At the strained cells' stresses (r2SCAN) level, mercury sulfide in C2/c (temperature: 600, bands: hse06, carriers: electrons, doping: 19) shows a longitudinal elastic constant cl (input to AMSET) of 32 GPa.
At the strained cells' stresses (r2SCAN+rVV10) level, InAsSe in Pnma shows a longitudinal elastic constant cl (input to AMSET) of 41 GPa.
According to strained cells' stresses (r2SCAN+rVV10), Bi4Te3Se3 in R3m (temperature: 600, bands: hse06, carriers: holes, doping: 19) has a longitudinal elastic constant cl (input to AMSET) of 57 GPa.
According to strained cells' stresses (r2SCAN+rVV10), ZnSbO2Cl in P21/m has a longitudinal elastic constant cl (input to AMSET) of 89 GPa.
According to strained cells' stresses (r2SCAN+rVV10), alpha-bismuth telluride has a longitudinal elastic constant cl (input to AMSET) of 54 GPa.
According to strained cells' stresses (r2SCAN), ZrSnO4 (zirconium tin oxide) in P2/c (temperature: 900, bands: hse06, carriers: electrons, doping: 19) has a longitudinal elastic constant cl (input to AMSET) of 288 GPa.
At the strained cells' stresses (r2SCAN+U) level, CuTaO3 (copper tantalum oxide) in C2/m (temperature: 300, bands: hse06, carriers: electrons, doping: 19) shows a longitudinal elastic constant cl (input to AMSET) of 104 GPa.
At the strained cells' stresses (r2SCAN+rVV10) level, rucklidgeite (PbBi2Te4) shows a longitudinal elastic constant cl (input to AMSET) of 62 GPa.
According to strained cells' stresses (r2SCAN), CsSn2GeSb3 in Pnma (temperature: 900, bands: hse06, carriers: electrons, doping: 19) has a longitudinal elastic constant cl (input to AMSET) of 32 GPa.